Calculated properties

r2SCAN gives CaHfO3 (space group P4mm) a high-frequency dielectric constant ε∞ of 3.88, a phonon contribution to the static permittivity of 37.1, a n of 1.97, a birefringence of 0.034, an electronic zero-frequency reflectivity R(0) of 0.107 and an αe of 8.08 Å³ per formula unit.
r2SCAN gives the crystalline MoTi/a-ZrO2 interface, with 7 O/nm² at the interface (remark: a learned potential made the glass) a work function of the separated electrode of 4.199 eV and an unrelaxed work of adhesion of 3.500 J m⁻².
PET-OMat-S (machine-learned potential) gives Li2LaScTe4 (space group P2/m) a ΔEf of -1.3 eV/atom.
r2SCAN+rVV10 gives a (01-15)-oriented surface of gurimite (Ba3V2O8) a surface energy σ of 0.8 J m⁻².
HSE06 gives Li2TlMnCl8 (space group P-1) a maximum magnitude of the atomic-sphere moment μ(Mn) of 3.77 μ_B.
r2SCAN gives CaSn2Se3 (space group Immm) a minimum optical phonon frequency ω_min at the Γ point (imaginary modes negative) of -36.18 cm^-1.
r2SCAN+rVV10 predicts that CaZnF4(101) on top of monoclinic BiVO4(11-1), fit 2 has a W_sep of 1.44 J m⁻², a minimum distance across the interface d_min of 2.29 Å and an interface dipole Δ of -0.522 eV.
r2SCAN gives Sc6Sb5As (space group C2/m) an ε2 at 0.5 eV excluding the intraband (Drude) term of 4.4, an ε2 at 0.75 eV excluding the intraband (Drude) term of 3.6, an ε2 at 1 eV excluding the intraband (Drude) term of 14, an ε2 at 1.25 eV excluding the intraband (Drude) term of 17, an ε2 at 1.5 eV excluding the intraband (Drude) term of 17 and an ε2 at 2 eV excluding the intraband (Drude) term of 15.